Simulation summary

NiHf(BO3)2 (Pnn2)
functional: r2SCAN+U
net magnetic moment μ: 0.00 μ_B/atom

B2 FeAl
functional: HSE
remark: doubtful: the cells may be in different spin or electronic states, so their differences needn't come from the stated change
net magnetic moment μ: 0.43 μ_B/atom